With optB86b-vdW, we obtain for Sr2MnO3 in #71 a total spin moment of 3.36 μB/formula unit.
With GGA-PBE, we obtain for Zr3SnH in #221 a magnetic moment of 0.00 μB/formula unit.
With r²SCAN, we obtain for URuGa2 in #63 a total magnetic moment of 2.14 μB per formula unit.
With PBE+D3(BJ), we obtain for VWS4 in #164 (remark: another spin order may be lower) a total magnetization of 0.77 μB per formula unit.
With HSE, we obtain for BaSr5O6 in #65 a magnetic moment per formula unit of 0.00 μB.
With r2SCANh, we obtain for TiW3O8 in #186 a net magnetic moment of 0.00 μB/formula unit.
Calculations on low-temperature trilithium arsenate with PBE0 yield a net magnetic moment of 0.00 μB per formula unit.
With r²SCAN, we obtain for MgCdIn in P4mm a total magnetic moment of 0.00 μB/formula unit.
Calculations on UO2 in Pnma with r²SCAN yield a net magnetic moment of 2.00 μB/formula unit.
With r²SCAN, we obtain for cesium plutonyl chloride in #12 a total magnetic moment of 2.00 μB/formula unit.
With r2SCAN+D3(BJ)+SOC, we obtain for 1T-vanadium diselenide in #164 a total spin moment of 1.08 μB/formula unit.
With r2SCAN+rVV10, we obtain for CsHgSbSe3 in #36 a magnetic moment of 0.00 μB per formula unit.